According to r2SCAN+rVV10, orthorhombic BaSrMnTe3 (space group Cmcm, orthorhombic) has a magnetic moment of 0.00 μB per atom.